Calculated properties

crystal	symmetry	functional	result
W6GeSi2	P-62m	HSEsol	volume of the conventional unit cell (Z = 1) 130.7 Å³
In2NiCo3	Amm2	PBEsol	volume of the conventional unit cell 160.9 Å³; number of atoms in the cell 12; volume per atom 13.41 Å³
AlTa3	P4/mmm	PBEsol	volume of the conventional unit cell (4 atoms) 68.29 Å³
Ag2AcBa	P21/m	r2SCAN	volume of the conventional unit cell (Z = 2) 268.8 Å³